formula, symmetry, case, functional, remark, electron effective mass [electron masses]
Sn3I4Br2, P-3m1, -, r²SCAN+rVV10, -, 0.46
Am₂(CO₃)₂(C₂O₄)·2H₂O, Amm2, -, DFT (r2SCAN), -, 9.10
Al₂BAs₂Sb, Imm2, -, DFT (PBEsol), doubtful, 0.33
Cs2LuScTe4, R-3m, 1 + 1 superlattice, DFT (PBEsol), -, 0.54
Cs₂Mg₂Si₂O₇, P3̄1m, -, TM, -, 0.38
NbRuP, F4̄3m, -, rSCAN, -, 0.28
ScBi₂SbSe₂Te₄, Pm, -, rVV10, -, 0.27
OsIn3, P42/mnm, -, HISS, -, 0.49
AgAsF₄, P4/mmm, -, TASK, -, 0.55
Ca₂AsPS₆, R3, -, SCAN, -, 0.86
AsF5, P63/mmc, -, r²SCAN+rVV10, -, 0.84
AgIn₄AlTe₈, P4̄2m, -, r²SCAN+rVV10, -, 0.18